According to r²SCAN+rVV10, Co3Pt7 in No. 123 has a bulk modulus B0 of 258 GPa. According to GGA-PBEsol, RbNbP2O8 in No. 12 has an E_form of -2.52 eV per atom. According to r²SCAN+U, manganese(II) selenate in No. 62 (at 300 K) has a 3rd-order/2nd-order force ratio in percent for thermal displacements with classical statistics of 16, a percent 4-phonon contribution to τ⁻¹ of heat-carrying phonons of 14 and a percentage of lattice thermal conductivity from wave-like tunnelling of 24. At the HSE level, RbTeO4F in No. 2 shows a calculated minimum direct band gap of 4.473 eV. According to r²SCAN, BaNi3Cu2 in No. 191 has a Curie point Tc of 56 K, a MFA critical temperature Tc of 70 K, a Weiss constant θ of 70 K and a spin wave (SW) bandwidth WSW of 256 meV. At the r²SCAN level, VH2 in I4/mmm (remark: The state that began with all its spins parallel has lost its moments, and lies 139 meV per spin above this order in r2SCAN, which is far more than parallel spins do in the model. So its spins don't follow the model, and none of these values can be relied on) shows an average spin moment per V atom including induced moments of 1.86 Bohr magnetons. According to r²SCAN, Nowotny–Juza lithium zinc arsenide (+2% uniaxial strain along [110]) has an energy relative to the unstrained structure of 2.497 meV atom⁻¹ and a σ_uniaxial (tensile > 0) of 2.329 GPa. At the r²SCAN + spin-orbit coupling level, holes in Sr3Al2Sn2 in No. 71 (remark: The undoped crystal's own electrons and holes change the coefficient by 10 μV/K or more up to 10²¹ per cm³ at 300 K, up to 10²¹ at 600 K and up to 10²¹ at 900 K, and the second set's often at heavier doping and lower temperature too. Those values, of which some even have their sign reversed, hang on the overlap, and on giving electrons and holes the same relaxation time. r2SCAN can close a real gap. HSE06 gives these bands no gap) shows a Seebeck coefficient at room temperature and a carrier concentration of 1e+18 cm⁻³ of -2 uV/K, a Seebeck coefficient at room temperature and a carrier concentration of 1e+19 cm⁻³ of -2 uV/K and a Seebeck coefficient at room temperature and a carrier concentration of 1e+21 cm⁻³ of -7 uV/K. At the r²SCAN level, ordered MoS1.5Se0.5 in No. 160 (remark: doubtful: it includes the strain energy of another functional's geometry) shows an E_form of -0.93 eV per atom. According to r²SCAN+rVV10, a tetragonal CdSnAs2(110)/tetragonal AlInAs2(100) [zincblende (110)] heterostructure (remark: not checked against measurements) has a hole barrier from CdSnAs2 into AlInAs2 of 0.17 eV and an electron barrier from AlInAs2 into CdSnAs2 of -0.96 eV. According to HSE, a Li self-interstitial in lithium hexachloroniobate in No. 148 (remark: further charges may be stable; The perfect crystal gains by a distortion that a defect or a carrier set off in another calculation, so it is probably unstable at 0 K, and these numbers are for the undistorted form) has a charge-state transition level (0/+) referenced to the VBM of 2.61 eV and a charge-state transition level (0/+) under the CBM of 0.52 eV. According to r²SCAN, a dilute Sn solute in YNi2Al3 in P6/mmm (remark: it replaces Al) has a solution enthalpy at the solid solubility limit of 0.96 eV and a solute-induced volume change of 7.2 Å³ per solute atom. According to r²SCAN+rVV10, a self-trapped electron in C10H18N2O8Zn in No. 14 has a self-trapping energy EST of 1.01 eV, a trap level below the conduction band edge of 2.40 eV and a lattice deformation energy of 1.39 eV. At the r²SCAN+rVV10 level, I4/mmm In(101) on Pm-3m SrMg(110), fit 3 shows a W_sep of 1.41 J m⁻², a d_min (film–substrate) of 3.02 Å and a work function of In minus that of SrMg of 0.968 eV. At the r²SCAN+rVV10 level, Mo3Co2NiSi3 in No. 156 (-2% uniaxial strain along [1-100]) shows a density of states within about 0.2 eV of the Fermi energy of 0.517 states/eV per atom, an energy relative to the unstrained structure of 1.862 meV atom⁻¹ and a σ_uniaxial (tensile > 0) of -2.339 GPa. According to r²SCAN, HoCoSi2 in Cmcm has a mean atoms-in-molecules (AIM) charge on Ho of 1.61 e, a mean atoms-in-molecules (AIM) charge on Co of -1.05 e and a mean atoms-in-molecules (AIM) charge on Si of -0.28 e.